Computed values

Task: estimate the HSE06@PBE result for Al2O4Zn spinel in Fd-3m, No. 227.
Answer: computed band gap 5.95 eV